Computed values

At the PBEsol level, InLa<sub>5</sub>Se<sub>4</sub> [I4/m] shows a rigidity modulus of 33 GPa and a Young's modulus (Y) of 85 GPa.
According to EV93, HfSrO<sub>3</sub> [Cmcm] (remark: doubtful) has a hole effective mass m<sub>h</sub>* harmonically averaged over directions of 1.887 mₑ.